crystal, space group, functional, free-carrier plasma frequency [eV], rms band velocity at the Fermi level [×10⁵ m/s], ρ0λ product [×10⁻¹⁶ Ω m²], lowest plasma frequency ωp [eV], highest plasma frequency ωp in any direction [eV], product of bulk resistivity and mean free path (ρ0λ) along the optimal axis [×10⁻¹⁶ Ω m²]
Sr3Rh3Ga8, Immm, r²SCAN, 3.04, 3.63, 21.7, 2.68, 3.49, 15.6